{"formula": "BaAl4O7", "sg": "Pnma", "xc": "r2SCAN", "energy above hull [meV/atom]": 40, "cohesive energy [eV/atom]": 6.31, "density [g/cm³]": 3.66}
{"formula": "Ce3Si6N11", "sg": "P4bm", "xc": "r2SCAN", "energy above hull [meV/atom]": 0.0, "cohesive energy [eV/atom]": 6.13, "density [g/cm³]": 4.95}
{"formula": "Ni2GeF8", "sg": "C2/m", "xc": "r²SCAN+U", "energy above hull [meV/atom]": 74, "density [g/cm³]": 4.64}
{"formula": "CsLa2CuTeS3", "sg": "Cmcm", "xc": "r²SCAN+rVV10", "energy above hull [meV/atom]": 12, "cohesive energy [eV/atom]": 4.99, "density [g/cm³]": 4.93, "formation energy with spin-orbit coupling [eV/atom]": -1.850}
{"formula": "C12H13O9Rb", "sg": "P-1", "xc": "r²SCAN+rVV10", "energy above hull [meV/atom]": 152, "cohesive energy [eV/atom]": 4.95, "density [g/cm³]": 2.02}
{"formula": "K6ZnS4", "sg": "P6_3mc", "xc": "r²SCAN+rVV10", "energy above hull [meV/atom]": 0.0, "cohesive energy [eV/atom]": 3.07, "density [g/cm³]": 2.29}
{"formula": "LiRaLaS3", "sg": "Pnma", "xc": "r²SCAN+rVV10", "energy above hull [meV/atom]": 0.0, "cohesive energy [eV/atom]": 5.02, "density [g/cm³]": 4.89, "formation energy with spin-orbit coupling [eV/atom]": -2.229}
{"formula": "NaCu2ZrCl8", "sg": "P-1", "xc": "r²SCAN+U+rVV10", "energy above hull [meV/atom]": 35, "density [g/cm³]": 3.05}